tetragonal Ni2GaAl (space group P4/mmm, #123) by GGA-PBEsol → volume of the unit cell 47.12 Å³, number of formula units Z 1
monoclinic Mn3Ag2GaO8 (space group P2/c, #13) by PBE+U → volume of the unit cell (28 atoms) 334.9 Å³
hexagonal YAgO3 (space group P63cm, #185) by r2SCAN+rVV10 → volume of the unit cell (30 atoms) 407.6 Å³, volume per atom 13.59 Å³
hexagonal W6CdSnSe6 (space group P-6, #174) by PET-OMat-S (machine-learned potential) → volume of the unit cell (14 atoms) 304.4 Å³, volume per atom 21.74 Å³
Ru2PtNi (space group Pmmm) by r²SCAN → volume of the unit cell 53.34 Å³, number of formula units Z 1
KNaCu2Se2 (space group P-3m1) by GGA-PBEsol → volume of the unit cell (6 atoms) 129.4 Å³, volume per atom 21.56 Å³
tetragonal ZrNiAuSi2 (space group I-4m2, #119) by SevenNet-0 (machine-learned potential) → volume of the unit cell 156.8 Å³, number of formula units Z 2, volume per atom 15.68 Å³
monoclinic Cs2Cr2Cl3F3 (space group Cc, #9) by r2SCAN+U+rVV10 → volume of the unit cell 977.6 Å³, number of atoms in the cell 40, volume per atom 24.44 Å³
MoVFeAl (space group P4mm) by r²SCAN (remark: doubtful) → volume of the unit cell (4 atoms) 55.82 Å³
antifluorite Na2S by vdW-DF3-opt2 → volume of the unit cell 274.3 Å³, number of formula units Z 4
β-Nb3Br8 by rVV10 → volume of the unit cell (hexagonal axes) 1739 Å³, number of formula units Z 6, volume per atom 26.35 Å³
triclinic WRh5Ir4 (space group P1, #1) by r²SCAN → volume of the unit cell 140.8 Å³, number of formula units Z 1, volume per atom 14.08 Å³
hexagonal KCo2Hg9 (space group P6/mmm, #191) by MACE-MPA-0 (machine-learned potential) → volume of the unit cell (Z = 1) 300.8 Å³, volume per atom 25.07 Å³
K (space group Im-3m) by r²SCAN → volume of the unit cell (2 atoms) 152.5 Å³
rhombohedral AgIn3O2 (space group R-3m, #166) by DFT-LDA → volume of the unit cell (hexagonal axes) 359.8 Å³, number of atoms in the cell 18
trigonal Cd3STe2 (space group P3m1, #156) by HSE → volume of the unit cell (12 atoms) 382.6 Å³